Calculated properties

alpha-quartz SiO₂ (space group P3₂21) was studied in SevenNet-l3i5 (machine-learned potential), where its volume of the conventional unit cell equals 120.7 Å³ and its number of atoms in the cell equals 9.
Within r²SCAN, YSc3Ni4 (space group R-3m) is found to have a unit cell volume (hexagonal axes, 24 atoms) of 397.4 Å³ and a volume per atom of 16.56 Å³.
SrPt4Ag (space group F-43m) was studied in r²SCAN, where its cell volume V (24 atoms) equals 444.2 Å³.
YHTeSe (space group Pm) was studied in r2SCAN+D3(BJ), where its volume of the conventional unit cell equals 216.3 Å³ and its number of atoms in the cell equals 8.
Within HSE, Ag3CuS2 (space group I41/a) is found to have a unit cell volume (48 atoms) of 954.7 Å³.
Al₂PAs (space group P3m1) was studied in r²SCAN, where its cell volume V (4 atoms) equals 86.58 Å³ and its volume per atom equals 21.65 Å³.
Mn2AlSi (space group I4/mmm) was studied in r²SCAN, where its conventional cell volume (Z = 2) equals 103.1 Å³.
Ba₂CdBr₆ (space group P3̄1m) was studied in r2SCAN+rVV10, where its unit-cell volume equals 342.1 Å³ and its number of atoms in the cell equals 9.
YPd₂Si₂ (space group I4/mmm) was studied in PET-OMat-S (machine-learned potential), where its cell volume equals 171.8 Å³, its number of formula units Z equals 2 and its volume per atom equals 17.18 Å³.
SiGeS₄ (space group P2₁) was studied in HSE06+D3(BJ), where its unit cell volume equals 270.4 Å³ and its number of atoms in the cell equals 12.
vacancy-ordered double perovskite Rb₂PdBr₆ was studied in r²SCAN, where its unit-cell volume equals 1149 Å³, its number of atoms in the cell equals 36 and its volume per atom equals 31.92 Å³.
Zr₃Cu (space group P4/mmm) was studied in r2SCAN-L, where its unit-cell volume (4 atoms) equals 81.32 Å³.
Within r²SCAN, La₃OsO₇ (space group Cmcm) is found to have a unit cell volume (Z = 4) of 660.9 Å³ and a volume per atom of 15.02 Å³.
YHg (space group R-3m) was studied in PET-OMat-S (machine-learned potential), where its unit cell volume (hexagonal axes, Z = 3) equals 168.6 Å³.
Si₃C₂ (space group Imm2) was studied in GFN1-xTB (tight binding), where its unit cell volume (Z = 4) equals 269.2 Å³.
Rb₂Ni₃PdF₁₂ (space group R3̄m) was studied in r2SCAN+U, where its conventional cell volume (hexagonal axes) equals 816.5 Å³ and its number of formula units Z equals 3.
Within vdW-DF-cx, stibnite (Sb₂S₃) is found to have a unit cell volume (Z = 4) of 474.0 Å³.
Y₂CrNiGe₄ (space group Amm2) was studied in r²SCAN (remark: not the ground state), where its unit-cell volume (Z = 2) equals 300.0 Å³.
Mg₄SnSiO₈ (space group F4̄3m) was studied in GGA-PBEsol, where its unit cell volume equals 601.5 Å³ and its number of formula units Z equals 4.
Cd₇S₅SeTe (space group R3m) was studied in GGA-PBEsol, where its unit cell volume (hexagonal axes) equals 888.1 Å³ and its number of formula units Z equals 3.
In₅B₂N₇ (space group R3m) was studied in PET-OMat-S (machine-learned potential), where its cell volume (hexagonal axes) equals 555.7 Å³ and its number of formula units Z equals 3.
Within r2SCAN+rVV10, FrCuCrTe₃ (space group P2₁/m) is found to have a cell volume V (12 atoms) of 376.6 Å³.
NaLiTa₂O₆ (space group Cmmm) was studied in r²SCAN, where its unit-cell volume (20 atoms) equals 232.6 Å³.
Within GGA-PBEsol, AgAuSnO2 (space group C2/c) is found to have a volume of the unit cell of 325.0 Å³ and a number of formula units Z of 4.
Within AM05, TiSnO₄ (space group I4̄m2) is found to have a unit cell volume (12 atoms) of 156.0 Å³ and a volume per atom of 13.00 Å³.
Within r²SCAN, Sc₃PtIn₃Ge₂ (space group P6̄2m) is found to have a unit cell volume (9 atoms) of 180.5 Å³ and a volume per atom of 20.05 Å³.
AgCd2GaO4 (space group Pmn21) was studied in SG4, where its unit-cell volume equals 237.5 Å³ and its number of formula units Z equals 2.
La3YTeSe3At4 (space group Cm) was studied in PET-MAD-S 1.6+D3(BJ) (machine-learned potential), where its cell volume V equals 920.8 Å³, its number of formula units Z equals 2 and its volume per atom equals 38.36 Å³.
TlIn (space group R3̄m) was studied in GGA-PBE, where its unit cell volume (hexagonal axes) equals 175.7 Å³ and its number of atoms in the cell equals 6.
Within PET-MAD-S 1.6 (machine-learned potential), Y2Al3N5 (space group Immm) is found to have a cell volume (20 atoms) of 222.6 Å³.
PbFCl-type LaSF was studied in r²SCAN, where its unit cell volume (Z = 2) equals 114.6 Å³ and its volume per atom equals 19.10 Å³.
Within r2SCAN+U, at 300 K with vibrations, MgFe2O4 (space group Imma) is found to have a volume of the unit cell of 297.4 Å³, a number of atoms in the cell of 28 and a volume per atom of 10.62 Å³.